Computed values

Within r²SCAN with spin–orbit coupling, BaLaAlS4 (space group P21/m, monoclinic) is found to have a valence spin splitting of 0.00 meV, a valence spin splitting coefficient α of 0.00 eV Å, a conduction spin splitting of 0.00 meV and a conduction spin splitting coefficient α of 0.00 eV Å. Within DFT-HSE06, LaYbSeS2 (space group Cmc21, orthorhombic) (remark: 4f levels left out) is found to have a computed band gap of 1.45 eV. Within r²SCAN with spin–orbit coupling, electrons in BaSr3Ca2Mo2O12 (space group R3m) is found to have a Seebeck coefficient at 900 K (doping 1e+18 per cm³) of -756 μV/K, a Seebeck coefficient at 900 K (doping 1e+19 per cm³) of -557 μV/K, a Seebeck coefficient at 900 K (doping 1e+20 per cm³) of -360 μV/K and a Seebeck coefficient at 900 K (doping 1e+21 per cm³) of -167 μV/K. Within DFT-HSE06, A15 Mo3Pt (pressure: 5 GPa) is found to have a computed band gap of 0.00 eV. Experiment gives Mo3Pt (A15, Pm-3n) at ambient pressure a band gap of 0 eV (a metal, no gap). V5GaC2 (10-10) (space group P63/mmc, hexagonal) was studied in r²SCAN+rVV10, where its surface energy equals 2.87 J/m2. Within r²SCAN+rVV10, Sr2Ca3Bi2Cu4O12 (space group I4/mmm, tetragonal) is found to have a sizes of spin moments (with spin-orbit coupling, Cu) of 0.39 μB. SbTe3 (space group P4/mmm) was studied in r²SCAN+rVV10, where its states at the Fermi level per eV per atom of its element (Sb 5s) equals 0.024, its states at the Fermi level per eV per atom of its element (Sb 5p) equals 0.82, its states at the Fermi level per eV per atom of its element (Te 5s) equals 0.041 and its states at the Fermi level per eV per atom of its element (Te 5p) equals 0.41. CaAgRhH6 (space group F-43m, cubic) (uniaxial strain ∥ [001]: +1.5%) was studied in HSE06+BSE, where its refractive index at 589 nm with excitons equals 2.474. Within HSE06+BSE, gurimite (Ba3V2O8) (uniaxial strain ∥ [1-100]: -1.5%) is found to have a binding energy of the lowest direct exciton of 1.954 eV and a refractive index at 589 nm with excitons of 2.003. La6AlSn (space group P4/mmm) was studied in DFT-r2SCAN, where its energy of formation equals -0.39 eV/atom. Within DFT-r2SCAN, YTi2Co9 (space group R-3m, rhombohedral) is found to have a magnetisation of 0.85 T and a spin polarisation at Fermi level of -51 %. A V_Ru[0] center in Gd3RuO7 (space group Cmc21, orthorhombic) (Ru-rich limit) was studied in DFT-r2SCAN, where its defect formation energy equals 7.96 eV. Within DFT-r2SCAN, SmOsSi3 (space group I4mm, tetragonal) is found to have a states at the Fermi level per eV per atom of its element (Sm 5d) of 0.28, a states at the Fermi level per eV per atom of its element (Os 5d) of 0.49 and a states at the Fermi level per eV per atom of its element (Si 3p) of 0.20. Within DFT-r2SCAN, Sc4PtGa3 (space group Pmm2, orthorhombic) is found to have an interband ε2 (3 eV) of 11 and an interband ε2 (5 eV) of 9.4. Within r²SCAN+rVV10 shifted to the HSE06 gap, CsZnUSe3 (space group Cmcm, orthorhombic) is found to have a computed onset above band gap of 0.04 eV, an onset of direct absorption at 10 per μm of 1.44 eV, a direct absorption at 589 nm of 4.6 per μm and an efficiency of an ideal solar cell 0.5 μm thick by direct absorption of 32.5 %. Within DFT-r2SCAN, BiSnF5 (space group C2/c, monoclinic) is found to have a computed band gap of 3.54 eV. Within DFT-r2SCAN, La2ScPt4Al3 (space group P-4m2, tetragonal) is found to have an elastic constant (C11) of 145 GPa, an elastic constant (C12) of 85.6 GPa, an elastic constant (C13) of 105 GPa, an elastic constant (C33) of 156 GPa, an elastic constant (C44) of 30.2 GPa and an elastic constant (C66) of 9.6 GPa. Within MS-PBEl, CdAg4As2 (space group R-3m) (remark: doubtful: it includes the strain energy of another functional's geometry) is found to have an energy of formation of 0.08 eV/atom. Fm-3m NaI(110) on R-3m Ba3V2O8(01-12) was studied in r²SCAN+rVV10, where its work of separation equals 0.56 J/m², its shortest distance across equals 2.21 Å and its interface dipole equals 0.68 eV. Holes in LaP3O9 (space group C2221, orthorhombic) was studied in HSE06 with spin–orbit coupling, where its highest power factor over relaxation time (300 K) equals 15 ×10¹⁰ W/(m K² s), its highest power factor over relaxation time (600 K) equals 20 ×10¹⁰ W/(m K² s) and its highest power factor over relaxation time (900 K) equals 19 ×10¹⁰ W/(m K² s). Within DFT-r2SCAN, tetragonal MgF2 is found to have an electronic permittivity by r2SCAN of 1.95. As measured, it has an electronic permittivity of 1.91 (rutile). Within DFT-r2SCAN, Ti2NbFe (space group P4/mmm, tetragonal) is found to have a unscreened plasma energy of free electrons of 4.64 eV, a least unscreened plasma energy over polarisations of 3.62 eV, a lowest plasmon of 10.13 eV, a plasmonic quality −ε1/ε2 at 633 nm of 0.16, a sunlight absorbed by an opaque piece of 38 % and a daylight through a 10 nm film of 19 %. Within DFT-r2SCAN, Sc3OsC4 (space group C2/m, monoclinic) is found to have a wavelength (dip in reflectance) of 540 nm and a reflectance (dip in reflectance) of 42 %. Ga2AsP (100) [zincblende (110)]/BaSnO3 (100) was studied in r²SCAN+rVV10, where its work of separation equals 1.15 J/m², its shortest distance across equals 1.90 Å and its interface dipole equals 0.98 eV.